Calculated properties

Ag₃CuI₄ (#121) / r2SCAN + spin-orbit coupling / r2SCAN-calculated gap including spin-orbit effects: 1.41 eV
3R-niobium(IV) selenide / r2SCAN+rVV10 / frequency of the highest phonon mode: 301 cm⁻¹ / average phonon wavenumber: 177 cm⁻¹ / Debye temp. (from avg. phonon frequency): 339 K / largest gap in the phonon spectrum: 0 cm⁻¹ / zero-point energy: 32.9 meV per atom / cv at 298 K: 0.279 J/g·K; vs observed: NbSe2 (P63/mmc): Debye temperature = 210 K
Rb₃CoH₆ (#225), (111) biaxial strain, ε∥ = +2.4%, ε⊥ = 0 / MS2 / effective mass of electrons: 0.78 m_0
cubic lanthanum sesquioxide, V_O / r2SCAN with HSE06 band edges / 300 K emission peak width (FWHM) for capture of a VBM hole by the +1 charge state: 0.50 eV
MnPtZnGa (#119) / r2SCAN / interband contribution to ε2 at 0.5 eV: 39 / interband contribution to ε2 at 0.75 eV: 37 / interband contribution to ε2 at 1 eV: 32 / interband contribution to ε2 at 1.25 eV: 23 / interband contribution to ε2 at 1.5 eV: 23 / interband contribution to ε2 at 2 eV: 24
BaSnGe₃O₉ (#188) / r2SCAN / αe: 2.53 / electron polaron binding energy: 120 meV / polaron-renormalized electron effective mass: 0.65 m_0 / effective LO phonon energy ħω_LO: 46 meV
CaEuPBr (R3m) / r2SCAN+rVV10 / plasma energy ħω_p: 0.55 eV / Fermi velocity vF (rms): 1.49 ×10⁵ m/s / ρ0λ product: 383 ×10⁻¹⁶ Ω m² / lowest Drude plasma frequency: 0.47 eV / ωp,max: 0.59 eV / resistivity–mean free path product along the best axis: 333 ×10⁻¹⁶ Ω m²
Sc₂RuMg (#123), at p = 1.5 GPa / AM05 / volume: 19.3 Å^3/atom
KTlCuBr₄ (#11) / r2SCAN+rVV10 shifted to the HSE06 gap / RI (long-wavelength limit): 2.23 / electronic dielectric constant: 4.97 / real part of the complex refractive index at 589 nm: 3.23 / birefringence Δn at long wavelengths: 0.598 / birefringence at 589 nm: 2.841 / absorption threshold for vertical transitions at α = 1 μm⁻¹: 1.47 eV
Ba3Ni2Sn7 (Cmmm) / r2SCAN / ρλ along the worst axis: 41.4 ×10⁻¹⁶ Ω m²
wurtzite beryllium telluride (#186), electrons / HSE06 + spin-orbit coupling / Seebeck coefficient S at T = 900 K and doping concentration 1e+18 cm⁻³: -742 μV/K / Seebeck coefficient S at T = 900 K and doping concentration 1e+19 cm⁻³: -544 μV/K / Seebeck coefficient S at T = 900 K and doping concentration 1e+20 cm⁻³: -348 μV/K / Seebeck coefficient S at T = 900 K and doping concentration 1e+21 cm⁻³: -167 μV/K
Zr₆PdIn (#139), (100) slab, 6.6 Å thick film / HSE06 / calculated band gap: 0.00 eV